DFT results

Tl3Cs2I2Br3 (C2/m) by DFT-PBEsol -> volume of the unit cell (Z = 2) 850.4 Å³